Calculated properties

Heusler Pd₂ScSn [Fm3̄m] by PBE -> calculated density 8.74 g/cm^3, cohesive energy (E_coh) 4.54 eV atom⁻¹, D(EF) 0.47 per eV per atom
MgNbTa [P4/nmm] by r²SCAN -> calculated density 8.48 g/cm^3, signed distance to the hull of all other phases (positive above) 189 meV/atom, cohesive energy (E_coh) 5.18 eV atom⁻¹, D(EF) 1.10 per eV per atom
TlHg2SbTe4 [P-3m1] by r²SCAN+rVV10 -> calculated density 7.46 g/cm^3, cohesive energy (E_coh) 2.23 eV atom⁻¹
GaLu₂Pd₂Zn [P6̄2m] by r²SCAN -> calculated density 10.41 g/cm^3, signed distance to the hull of all other phases (positive above) 9 meV/atom, cohesive energy (E_coh) 4.36 eV atom⁻¹, D(EF) 0.61 per eV per atom
AuLa₂LiO₆ [P2₁/c] by r²SCAN -> calculated density 7.65 g/cm^3, signed distance to the hull of all other phases (positive above) 9 meV/atom, cohesive energy (E_coh) 5.29 eV atom⁻¹
BiGaO3 [P4mm] by r²SCAN+rVV10 -> calculated density 8.59 g/cm^3, signed distance to the hull of all other phases (positive above) 22 meV/atom, cohesive energy (E_coh) 4.56 eV atom⁻¹
ordered KNa₁.₅Li₀.₅Bi [Pn3̄m] by PBE -> calculated density 3.94 g/cm^3, signed distance to the hull of all other phases (positive above) 32 meV/atom, cohesive energy (E_coh) 1.85 eV atom⁻¹, D(EF) 0.002 per eV per atom
Ga₂P₄Zn [P2₁] by r²SCAN -> calculated density 3.87 g/cm^3, signed distance to the hull of all other phases (positive above) 43 meV/atom, cohesive energy (E_coh) 3.36 eV atom⁻¹
CuTe₂Y [P3m1] by r²SCAN -> calculated density 6.00 g/cm^3, signed distance to the hull of all other phases (positive above) 30 meV/atom, cohesive energy (E_coh) 4.20 eV atom⁻¹
Sc2FeIr3 [P-3m1] by PBE -> calculated density 12.72 g/cm^3, signed distance to the hull of all other phases (positive above) 98 meV/atom, cohesive energy (E_coh) 6.48 eV atom⁻¹, D(EF) 0.55 per eV per atom
CCl₂O₃Tl₄ [Amm2] by PBEsol -> calculated density 7.08 g/cm^3
MgCr2Te4 [Fd-3m] by PBE -> calculated density 5.38 g/cm^3, signed distance to the hull of all other phases (positive above) 25 meV/atom, cohesive energy (E_coh) 3.14 eV atom⁻¹
double perovskite Ca₂FeO₆Ta by r²SCAN+U -> calculated density 5.86 g/cm^3, signed distance to the hull of all other phases (positive above) -22 meV/atom
Hf2BN [Cmcm] by PBE -> calculated density 12.74 g/cm^3, signed distance to the hull of all other phases (positive above) 49 meV/atom, cohesive energy (E_coh) 7.30 eV atom⁻¹, D(EF) 0.27 per eV per atom
F₅NV₄ [I4₁/amd] by r²SCAN+U -> calculated density 4.31 g/cm^3, signed distance to the hull of all other phases (positive above) 192 meV/atom
Co2Ni4Ge3 [P63/mcm] by r²SCAN -> calculated density 9.09 g/cm^3, signed distance to the hull of all other phases (positive above) 36 meV/atom, cohesive energy (E_coh) 4.58 eV atom⁻¹, D(EF) 0.32 per eV per atom